Ra2CoReO6 (Fm-3m); r²SCAN+U; magnetic moment per atom 0.20 μ_B/atom
LaMo2F11 (Ibam); DFT-HSE06; highest Mo on-site moment magnitude within atom-centered spheres 1.14 μB
Cu2As–4H-SiC(0001) interface; r²SCAN with HSE06 band edges (remark: this method failed its lab check); electron Schottky barrier 1.30 eV; hole Schottky barrier 1.84 eV
Au2Cu2SnBi (I4mm), Zn_Au defect (next to 1 Au, 4 Bi, 4 Cu and 1 Sn), substituted fraction x = 1/10; DFT-r2SCAN; a-axis length 4.238 Å; unit cell dimension c 12.76 Å; average distance from the impurity site to the 10 nearest atoms 2.830 Å; atomic volume change ΔΩ/Ω0 -0.387 %
tetragonal MoO2(001)/tetragonal PtS(101) stack; r²SCAN+rVV10; minimum distance across the interface d_min 2.53 Å; potential step due to the interface dipole -0.98 eV
zincblende gallium(III) antimonide (F-43m); r²SCAN+rVV10 and r²SCAN; frequency of the most intense Raman mode 227 1/cm; ⟨ε∞⟩ 15.17; vs measured: electronic permittivity 14.44 (zincblende, 4 K, infrared reflectivity)
CuPt-ordered GaAlAs2 (R3m); DFT-r2SCAN; maximum thickness-shear electromechanical coupling coefficient k² 0.4 %; maximum effective transverse piezoelectric coefficient e31,f 0.16 C m⁻²; maximum thin-film energy harvesting figure of merit 0.2 GPa
Sr4MnRe2O12 (R-3m); r²SCAN+U; energy offset ΔE to the next same-spin valence band 0.00 eV